Calculated properties

| formula | symmetry | case | method | remark | result |
|---|---|---|---|---|---|
| rutile SnO2 | P42/mnm | La on Sn's site | HSE06 hybrid DFT | further charges may be stable | emission bandwidth at 300 K for electron capture by a center of charge 0 0.71 eV |
| 4H-silicon carbide | - | Ca atom occupying a Si lattice site, site 2a at 0 0 0 | HSE06 hybrid DFT | - | PL band width W(300 K) for hole capture by the -2 state 0.41 eV |
| Ba4O10Ti3 | Fmm2, #42 | Al atom occupying a Ti lattice site, site 8c at 0 0.14 0.49 | r²SCAN with HSE06 band edges | - | emission bandwidth at 300 K for electron capture by a center of charge 0 0.66 eV |
| Rb2Cd(SeO3)2 | R-3m | Cl on O's site | r²SCAN with HSE06 band edges | - | emission bandwidth at 300 K for electron capture by a center of charge +1 0.75 eV |